Computed values

Calculations on AgScHfS4 in Imma with r²SCAN yield a unit cell volume of 612.6 Å³, a number of formula units Z of 4 and a volume per atom of 21.88 Å³.
With TM, we obtain for Pb3MnBi2O9 in P-3m1 a volume of the unit cell of 215.7 Å³ and a number of formula units Z of 1.
Calculations on Sc2Mg2Ru in I4/mmm with r²SCAN yield a conventional cell volume of 206.2 Å³ and a number of atoms in the cell of 10.
With rev-vdW-DF2, we obtain for Sn2TiSe3Te3 in P3m1 a conventional cell volume of 246.1 Å³ and a number of formula units Z of 1.
Calculations on In4Al2N3Sb3 in Cm with r²SCAN yield a unit cell volume of 543.2 Å³, a number of atoms in the cell of 24 and a volume per atom of 22.63 Å³.
With r²SCAN, we obtain for B5P2AsBiSb in P1 a cell volume V of 147.1 Å³ and a number of atoms in the cell of 10.
With r²SCAN, we obtain for Y24Al7TcO48 in P1 a volume of the unit cell of 1050 Å³ and a number of formula units Z of 1.
With r²SCAN, we obtain for ThMn2Al2 in I4/mmm a unit-cell volume of 199.0 Å³, a number of atoms in the cell of 10 and a volume per atom of 19.90 Å³.
Calculations on Ti2Rh3Cu in P4/mmm with r²SCAN yield a cell volume V of 84.06 Å³, a number of atoms in the cell of 6 and a volume per atom of 14.01 Å³.
With RPBE, we obtain for FePS3 in C2/m a unit-cell volume of 517.8 Å³, a number of formula units Z of 4 and a volume per atom of 25.89 Å³.
Calculations on GeSi3O8 in P2/m with r²SCAN yield a volume of the conventional unit cell of 97.89 Å³, a number of formula units Z of 1 and a volume per atom of 8.158 Å³.
With r²SCAN, we obtain for ZrO2 in Pbcn a cell volume V (Z = 4) of 149.3 Å³.
Calculations on TaMoCo5Cu in P4/mmm with MACE-MPA-0 (machine-learned potential) yield a unit-cell volume of 96.16 Å³ and a number of formula units Z of 1.
With r²SCAN, we obtain for B1 NbC a conventional cell volume (8 atoms) of 90.00 Å³.
With r²SCAN, we obtain for Ca2PtAuAl4 in Amm2 a conventional cell volume (Z = 2) of 321.6 Å³.
With r²SCAN, we obtain for WMo in P21/m a unit-cell volume of 63.12 Å³ and a number of formula units Z of 2.
Calculations on MgCd2Hg2Te5 in Imm2 with GGA-PBEsol yield a unit-cell volume of 684.0 Å³, a number of formula units Z of 2 and a volume per atom of 34.20 Å³.
With r2SCAN+rVV10, we obtain for Fr2PuBr6 in P-3m1 a cell volume V of 334.3 Å³, a number of formula units Z of 1 and a volume per atom of 37.15 Å³.
With GGA-PBEsol, we obtain for SrCaLa4O8 in Amm2 a volume of the unit cell of 465.2 Å³, a number of formula units Z of 2 and a volume per atom of 16.61 Å³.
With optB88-vdW, we obtain for Pb3Ti2SnO9 in P4/mmm a unit cell volume (Z = 1) of 196.6 Å³.
With r²SCAN, we obtain for Mo2Fe3As in P63/mmc a unit cell volume of 158.0 Å³ and a number of formula units Z of 2.
Calculations on MgCdSSe in P3m1 with r²SCAN yield a unit cell volume of 309.7 Å³ and a number of formula units Z of 3.
Calculations on CdZn5Se4S2 in P31m with SevenNet-l3i5 (machine-learned potential) yield a volume of the unit cell (12 atoms) of 281.5 Å³.
Calculations on Sn2Mo3O8 in Cm with r2SCAN+rVV10 yield a cell volume of 379.1 Å³ and a number of formula units Z of 2.
Calculations on TiSi in Cmmm with GGA-PBE yield a volume of the unit cell of 58.52 Å³, a number of atoms in the cell of 4 and a volume per atom of 14.63 Å³.
Calculations on LaTeCl in P4/nmm with HSE yield a unit cell volume (6 atoms) of 170.5 Å³.
Calculations on Ba4Cu3Ge20 in Pm-3n with r²SCAN yield a unit-cell volume of 1220 Å³ and a number of atoms in the cell of 54.
With r2SCAN+rVV10, we obtain for S4O11 in P1 a volume of the conventional unit cell (Z = 1) of 199.0 Å³.
Calculations on TbNi2GeP in I4mm with r²SCAN yield a unit cell volume (10 atoms) of 149.0 Å³ and a volume per atom of 14.90 Å³.
With GGA-PBEsol, we obtain for Pd2Cu3Ni2 in R3m a volume of the conventional unit cell (hexagonal axes, 21 atoms) of 254.8 Å³ and a volume per atom of 12.13 Å³.
Calculations on W4ReMo3Sn4 in Amm2 with r²SCAN yield a cell volume (Z = 2) of 445.1 Å³.
With r²SCAN, we obtain for Sc5O7 in C2/m a unit-cell volume of 262.3 Å³, a number of atoms in the cell of 24 and a volume per atom of 10.93 Å³.